Simulation summary

Compound; Space group; Method; Result
Ti4CrIn3; P4/mmm; r2SCAN; "number of electrons in occupied 3d states per Ti atom 2.9; Ti 3d-band center vs. EF (occupied states) -1.48 eV; number of electrons in occupied 3d states per Cr atom 5.3; Cr 3d-band center vs. EF (occupied states) -1.55 eV; number of electrons in occupied 5s states per In atom 1.1; In 5s-band center vs. EF (occupied states) -6.33 eV"
Ag4ZnIn2; C2/m; r2SCAN; "number of electrons in occupied 5p states per In atom 2.4; In 5p-band center vs. EF (occupied states) -3.31 eV"
V4Mo3Mn; P4/mmm; r2SCAN; "number of electrons in occupied 3d states per V atom 3.9; V 3d-band center vs. EF (occupied states) -1.67 eV; number of electrons in occupied 4d states per Mo atom 5.4; Mo 4d-band center vs. EF (occupied states) -2.19 eV; number of electrons in occupied 3d states per Mn atom 5.8; Mn 3d-band center vs. EF (occupied states) -2.34 eV"
C17H17N3O2; P-1; r2SCAN+rVV10; "number of electrons in occupied 2p states per C atom 2.8; centre of gravity of the occupied C 2p states with respect to the top of the valence band -5.62 eV; number of electrons in occupied 1s states per H atom 0.7; centre of gravity of the occupied H 1s states with respect to the top of the valence band -6.39 eV; number of electrons in occupied 2p states per O atom 4.3; centre of gravity of the occupied O 2p states with respect to the top of the valence band -4.67 eV"
K2CoS2; Ibam; r2SCAN+rVV10; "number of electrons in occupied 3p states per K atom 6.0; centre of gravity of the occupied K 3p states with respect to the top of the valence band -14.13 eV; number of electrons in occupied 3d states per Co atom 7.4; centre of gravity of the occupied Co 3d states with respect to the top of the valence band -2.28 eV; number of electrons in occupied 3p states per S atom 5.2; centre of gravity of the occupied S 3p states with respect to the top of the valence band -2.57 eV"
Mg8Pt2Ge; Immm; r2SCAN; "number of electrons in occupied 5d states per Pt atom 9.5; Pt 5d-band center vs. EF (occupied states) -3.43 eV; number of electrons in occupied 4s states per Ge atom 1.8; Ge 4s-band center vs. EF (occupied states) -8.59 eV; number of electrons in occupied 4p states per Ge atom 4.4; Ge 4p-band center vs. EF (occupied states) -2.84 eV"
NiTi6N4; Cmcm; r2SCAN; "number of electrons in occupied 3d states per Ni atom 8.8; Ni 3d-band center vs. EF (occupied states) -2.61 eV; number of electrons in occupied 3d states per Ti atom 2.7; Ti 3d-band center vs. EF (occupied states) -3.00 eV; number of electrons in occupied 2p states per N atom 4.2; N 2p-band center vs. EF (occupied states) -5.46 eV"
Zr5Ge2Sb; I4/mcm; r2SCAN; "number of electrons in occupied 4d states per Zr atom 3.2; Zr 4d-band center vs. EF (occupied states) -1.58 eV; number of electrons in occupied 4s states per Ge atom 1.3; Ge 4s-band center vs. EF (occupied states) -8.86 eV; number of electrons in occupied 4p states per Ge atom 3.0; Ge 4p-band center vs. EF (occupied states) -2.82 eV"
C16H10ClNO2; P-1; r2SCAN+rVV10; "number of electrons in occupied 2p states per C atom 2.7; centre of gravity of the occupied C 2p states with respect to the top of the valence band -4.61 eV; number of electrons in occupied 1s states per H atom 0.7; centre of gravity of the occupied H 1s states with respect to the top of the valence band -5.44 eV; number of electrons in occupied 2p states per O atom 4.3; centre of gravity of the occupied O 2p states with respect to the top of the valence band -3.99 eV"
La2Sc2CSb2; I4/mmm; r2SCAN; "number of electrons in occupied 5s states per Sb atom 1.5; Sb 5s-band center vs. EF (occupied states) -9.76 eV; number of electrons in occupied 5p states per Sb atom 3.8; Sb 5p-band center vs. EF (occupied states) -3.01 eV"
Ra2Mg(BO3)2; R-3m; r2SCAN; "number of electrons in occupied 2p states per B atom 1.1; centre of gravity of the occupied B 2p states with respect to the top of the valence band -4.03 eV; number of electrons in occupied 2p states per O atom 5.2; centre of gravity of the occupied O 2p states with respect to the top of the valence band -2.40 eV"
Tl3PaF8; Pm-3m; r2SCAN; "number of electrons in occupied 6s states per Tl atom 1.9; centre of gravity of the occupied Tl 6s states with respect to the top of the valence band -1.53 eV; number of electrons in occupied 6p states per Tl atom 0.4; centre of gravity of the occupied Tl 6p states with respect to the top of the valence band -3.03 eV; number of electrons in occupied 6d states per Pa atom 1.3; centre of gravity of the occupied Pa 6d states with respect to the top of the valence band -3.93 eV"
Ba2Ga4SnGe3; P-4m2; r2SCAN; "number of electrons in occupied 5s states per Sn atom 1.4; Sn 5s-band center vs. EF (occupied states) -7.40 eV; number of electrons in occupied 5p states per Sn atom 2.8; Sn 5p-band center vs. EF (occupied states) -3.35 eV; number of electrons in occupied 4s states per Ge atom 1.4; Ge 4s-band center vs. EF (occupied states) -8.59 eV"
LaPt2Al2; P4/nmm; r2SCAN; "number of electrons in occupied 5d states per La atom 2.1; La 5d-band center vs. EF (occupied states) -2.66 eV; number of electrons in occupied 4f states per La atom 0.2; La 4f-band center vs. EF (occupied states) -2.16 eV; number of electrons in occupied 5d states per Pt atom 9.0; Pt 5d-band center vs. EF (occupied states) -3.79 eV"
ordered ScHf0.5Zr0.5N2; P2/m; r2SCAN; "number of electrons in occupied 2p states per N atom 4.2; N 2p-band center vs. EF (occupied states) -4.87 eV"
Sr3Pb3Cu3O8Cl; Pm; r2SCAN+U+rVV10; "number of electrons in occupied 6s states per Pb atom 1.7; Pb 6s-band center vs. EF (occupied states) -7.13 eV; number of electrons in occupied 6p states per Pb atom 1.2; Pb 6p-band center vs. EF (occupied states) -3.90 eV; number of electrons in occupied 3d states per Cu atom 9.4; Cu 3d-band center vs. EF (occupied states) -3.79 eV"
Zr2Fe; C2/m; r2SCAN; "number of electrons in occupied 4d states per Zr atom 3.1; Zr 4d-band center vs. EF (occupied states) -1.67 eV; number of electrons in occupied 3d states per Fe atom 6.9; Fe 3d-band center vs. EF (occupied states) -1.96 eV"
Cr2SeSBr2; Pmm2; r2SCAN+rVV10; "number of electrons in occupied 4p states per Br atom 5.4; centre of gravity of the occupied Br 4p states with respect to the top of the valence band -2.67 eV"
La8P3S5; R-3m; r2SCAN+rVV10; "number of electrons in occupied 5d states per La atom 2.0; number of electrons in occupied 4f states per La atom 0.2; La 4f-band center vs. EF (occupied states) -2.50 eV; number of electrons in occupied 3p states per P atom 3.7; P 3p-band center vs. EF (occupied states) -2.66 eV; number of electrons in occupied 3p states per S atom 4.5"
Zr3Mn2Ag; P4/mmm; r2SCAN; "number of electrons in occupied 4d states per Zr atom 3.3; Zr 4d-band center vs. EF (occupied states) -1.75 eV; number of electrons in occupied 3d states per Mn atom 5.5; Mn 3d-band center vs. EF (occupied states) -2.88 eV; number of electrons in occupied 4d states per Ag atom 9.7; Ag 4d-band center vs. EF (occupied states) -5.28 eV"
LaAg2Zn4; I4/mmm; r2SCAN; "number of electrons in occupied 5d states per La atom 3.1; La 5d-band center vs. EF (occupied states) -2.53 eV; number of electrons in occupied 4f states per La atom 0.2; La 4f-band center vs. EF (occupied states) -1.51 eV; number of electrons in occupied 4d states per Ag atom 9.8; Ag 4d-band center vs. EF (occupied states) -5.11 eV"
Ca2Au6Sn; P-3m1; r2SCAN; "number of electrons in occupied 5d states per Au atom 9.8; Au 5d-band center vs. EF (occupied states) -4.51 eV; number of electrons in occupied 5s states per Sn atom 1.6; Sn 5s-band center vs. EF (occupied states) -7.68 eV; number of electrons in occupied 5p states per Sn atom 3.2; Sn 5p-band center vs. EF (occupied states) -3.39 eV"
Rb2MnU3O12; R-3m; r2SCAN+U; "number of electrons in occupied 4p states per Rb atom 6.0; centre of gravity of the occupied Rb 4p states with respect to the top of the valence band -9.45 eV; number of electrons in occupied 3d states per Mn atom 4.7; centre of gravity of the occupied Mn 3d states with respect to the top of the valence band -3.99 eV; number of electrons in occupied 6d states per U atom 1.7; centre of gravity of the occupied U 6d states with respect to the top of the valence band -3.22 eV"
ScHf2AlC; P4/mmm; r2SCAN; "number of electrons in occupied 3d states per Sc atom 1.8; Sc 3d-band center vs. EF (occupied states) -2.35 eV; number of electrons in occupied 5d states per Hf atom 3.0; Hf 5d-band center vs. EF (occupied states) -2.63 eV; number of electrons in occupied 3p states per Al atom 2.6; Al 3p-band center vs. EF (occupied states) -2.39 eV"